Computed values

Crystal	Symmetry	System	Method	Remark	Result
C15 LuRh₂	-	neutral Lu antisite on the Rh site (Lu_Rh), 24-atom cell	hybrid DFT (HSE06)	-	electronic DOS in a window of about ±0.4 eV centered on the Fermi energy 0.595 states/eV per atom
m-HfO₂	-	Si on the Hf site complexed with Si on the Hf site (Si_Hf–Si_Hf)	DFT (r2SCAN)	some electrons of Si_Hf–Si_Hf(-4) may be the host's own; Si_Hf–Si_Hf(-4) may not be converged	(2-/4-) transition level above the valence band 4.68 eV
CsTlTaCl6	P3m1	+3% biaxial strain in the (0001) plane	r²SCAN-L	-	electronic DOS in a window of about ±0.2 eV centered on the Fermi energy 1.208 states/eV per atom; total energy per atom referenced to zero strain 4.685 meV/atom; average in-plane stress (tensile positive) 1.077 GPa
NdRh₂B₂C	I4/mmm	neutral vacancy on the Rh sublattice (V_Rh), Rh-rich	DFT (r2SCAN)	-	ΔE_f without atomic relaxation 2.40 eV; net magnetic moment change without the 4f contribution 0.0 Bohr magnetons
Ni₂AuGe₄	R3̄m	-	DFT (r2SCAN)	-	Ni 3d partial density of states at the Fermi level per eV per Ni atom 0.36; Au 5d partial density of states at the Fermi level per eV per Au atom 0.12; Ge 4s partial density of states at the Fermi level per eV per Ge atom 0.074; Ge 4p partial density of states at the Fermi level per eV per Ge atom 0.24
(001) Zr₃TiBi₂ surface	Immm	top layer Zr, then Bi	DFT (r2SCAN)	-	isotropic surface stress f (tensile positive) -2.0 N/m
4H-SiC	-	B on the Si site complexed with a vacancy on the Si sublattice (B_Si–V_Si)	DFT (r2SCAN)	B_Si–v_Si can rearrange into a lower defect; v_Si can rearrange into a lower defect	binding energy of the complex (B_Si⁻ + V_Si⁰ ⇌ (B_Si–V_Si)⁻, positive = bound) 0.19 eV; binding energy of the complex (B_Si⁻ + V_Si⁻ ⇌ (B_Si–V_Si)²⁻, positive = bound) -0.28 eV; binding energy of the complex (B_Si⁻ + V_Si²⁻ ⇌ (B_Si–V_Si)³⁻, positive = bound) -0.55 eV
Sc₂IrAuGa₄	Amm2	-	DFT (r2SCAN)	-	Sc 3d orbital occupancy per atom 1.8; barycentre of the filled part of the Sc 3d band referenced to the Fermi energy -2.08 eV; Ir 5d orbital occupancy per atom 8.1; barycentre of the filled part of the Ir 5d band referenced to the Fermi energy -2.78 eV; Au 5d orbital occupancy per atom 9.4; barycentre of the filled part of the Au 5d band referenced to the Fermi energy -5.78 eV
Sr₆Mg₂₃	Fm3̄m	-	DFT (r2SCAN)	-	mean formation energy of a set of vacancies 1.13 eV
SrCaI₄	Cmmm	-	revTPSS	-	computed bandgap energy 3.75 eV
Ag3NbSe2Te2	Fmm2	on the lattice of K3NbSe2Te2	DFT (r2SCAN)	-	orientationally averaged effective hole mass (harmonic average) 0.728 m_0
AgIn0.65Ga0.35Te2	I-42d	random alloy	hybrid DFT (HSE06)	-	computed band gap with SOC 0.88 eV; computed E_g bowing factor 0.09 eV
K₆H₄S	Cmcm	-	r²SCAN+rVV10	-	d_NN(K–H) 2.68 angstrom; d_NN(K–S) 3.02 angstrom
LaYCu2O2Se2	P4mm	-	DFT (r2SCAN)	-	max. phonon frequency 571 1/cm; highest longitudinal-optic mode frequency at the Brillouin zone centre 559 1/cm; phonon band center 195 1/cm; T_D derived from the average phonon frequency 375 K; largest phonon band gap 65 1/cm; vibrational energy at 0 K 36.4 meV/atom
Ba3Sr	P-6m2	-	DFT (r2SCAN)	-	Ba 5d partial density of states at the Fermi level per eV per Ba atom 0.43; Sr 4d partial density of states at the Fermi level per eV per Sr atom 0.31
Sc₄RuRh₃	Pmmm	-	DFT (r2SCAN)	-	ε_2 at 0.5 eV excluding the intraband (Drude) term 70; ε_2 at 0.75 eV excluding the intraband (Drude) term 57; ε_2 at 1 eV excluding the intraband (Drude) term 43; ε_2 at 1.25 eV excluding the intraband (Drude) term 27; ε_2 at 1.5 eV excluding the intraband (Drude) term 19; ε_2 at 2 eV excluding the intraband (Drude) term 10